First-principles data

compound & space group & functional & vibrational free energy at room temperature from SCPH with an r2SCAN-corrected potential [meV/atom] & volume at room temperature from SCPH with an r2SCAN-corrected machine-learned potential [Å^3/atom] & anharmonicity score σ^A at room temperature from SCPH using an r2SCAN+rVV10-corrected MLIP \\
\hline
monoclinic SiSeS & P2$_1$/c, #14 & self-consistent phonons (a learned potential corrected by r2SCAN+rVV10, on DFT's structure as the potential relaxed it when warm) & 3.2 & 25.44 & 0.194 \\